DFT results

| crystal | space group | system | method | remark | surface energy [J/m2] |
|---|---|---|---|---|---|
| Pb2MgIrO6 | C2/m | (11-2) surface | r2SCAN | - | 1.0 |
| In4Se(231) | I4/m | - | r2SCAN+rVV10 | perhaps lowered by a distortion | 0.4 |
| wurtz-stannite AgCd2GaS4(120) | - | - | r2SCAN | - | 0.4 |
| Ni4Si | Cmmm | (151) surface | r2SCAN | - | 2.0 |